Calculated properties

With r2SCAN, we obtain for AcRhSi3 (C2/m) a cell volume V (Z = 12) of 1136 Å³ and a volume per atom of 18.93 Å³.